Calculated properties

When Na2Be2O3 in P2_1/c is calculated with DFT-r2SCAN, the volume of the conventional unit cell is 124.8 Å³ and the number of formula units Z is 2.
When cubic antiperovskite Mg3NSb is calculated with SCAN, the volume of the unit cell is 81.28 Å³ and the number of atoms in the cell is 5.
When TaMo2CrN4 in P3m1 is calculated with DFT-r2SCAN (remark: doubtful), the conventional cell volume is 78.43 Å³ and the number of formula units Z is 1.
When Ag2TiTe3 in Cmc21 is calculated with DFT-PBEsol, the unit cell volume (24 atoms) is 721.1 Å³ and the volume per atom is 30.05 Å³.
We ran DFT-r2SCAN on NaCd2F5 in Cmcm and found that its unit-cell volume is 531.8 Å³ and its number of formula units Z is 4.
When Sc3PtNi2 in P4/mmm is calculated with MACE-MPA-0 (machine-learned potential), the unit-cell volume (6 atoms) is 99.80 Å³.
When BeTaN2 in P6_3mc is calculated with DFT-r2SCAN, the unit cell volume (8 atoms) is 75.92 Å³ and the volume per atom is 9.490 Å³.
When PtAlSi in F-43m is calculated with vdW-DF-cx, the unit-cell volume (12 atoms) is 197.6 Å³ and the volume per atom is 16.46 Å³.
When FePd7 in Fm-3m is calculated with DFT (LDA), the unit cell volume (32 atoms) is 444.7 Å³.
We ran PET-OMat-S (machine-learned potential) on TaV3O8 in Cmmm and found that its unit cell volume (Z = 2) is 261.4 Å³.
We ran DFT-HSE06 on Ca4Cd4Si3Ge in I4mm and found that its volume of the unit cell is 565.5 Å³ and its number of formula units Z is 2.
When YHfIr2 in P4/mmm is calculated with vdW-DF2, the unit cell volume (Z = 1) is 81.07 Å³ and the volume per atom is 20.27 Å³.
We ran RPBE on PtNiSi in Pm and found that its unit cell volume is 120.8 Å³, its number of atoms in the cell is 9 and its volume per atom is 13.42 Å³.
We ran DFT-PBEsol on TaWC2 in C2/m and found that its unit cell volume is 170.1 Å³ and its number of atoms in the cell is 16.
We ran DFT-PBEsol on Ga3AlAsSb3 in Cm and found that its unit-cell volume is 434.1 Å³ and its number of formula units Z is 2.
When YAlCO in R-3m is calculated with DFT-r2SCAN, the unit cell volume (hexagonal axes) is 320.6 Å³ and the number of formula units Z is 6.
When MgHfS3 in Fddd is calculated with DFT-r2SCAN, the cell volume V (80 atoms) is 1699 Å³.
When monoclinic GeAs in C2/m is calculated with optB86b-vdW, the unit cell volume (Z = 12) is 562.1 Å³.
We ran DFT-HSE06 on Zn3Al2Se6 in R3 and found that its unit cell volume (hexagonal axes, 33 atoms) is 801.6 Å³ and its volume per atom is 24.29 Å³.
When ZrIrSb in P-62m is calculated with DFT-HSE06, the cell volume (Z = 3) is 174.0 Å³.
When SrCa3Pb6Ga2 in R3m is calculated with r2SCAN+SOC, the unit cell volume (hexagonal axes) is 1074 Å³ and the number of formula units Z is 3.
When Ir8Pd3Hg3CdGa3Al6 in P4mm is calculated with DFT-r2SCAN, the cell volume (Z = 2) is 744.0 Å³.
When NaAlSiO4 in I-4 is calculated with DFT-PBEsol, the unit cell volume is 188.4 Å³ and the number of atoms in the cell is 14.
When BiSbS3 in Cm is calculated with PBE+D3(BJ), the conventional cell volume is 737.9 Å³, the number of formula units Z is 6 and the volume per atom is 24.60 Å³.